DFT results

a-Al2Sn2O7/monolayer WSe2 was studied in dielectric-dependent PBE0 (remark: a learned potential made the glass; this method failed its lab check), where its calculated band-gap energy of the gate insulator equals 4.338 eV.